According to r2SCAN meta-GGA, Bi₂WO₆ in C2/m, No. 12 has a net moment per formula unit of 0.00 μB.